Simulation summary

r2SCAN gives Sr2Au (Pnnm, #58) ((010) plane strained biaxially by +2.4%) a lattice constant a of 7.425 Å, a length of lattice vector b of 7.407 Å, a cell parameter along the c axis of 4.640 Å, a calculated density of 4.844 g cm⁻³, a mean NN distance of 3.139 Å and a shortest Sr–X distance (X in the first shell) of 3.139 Å.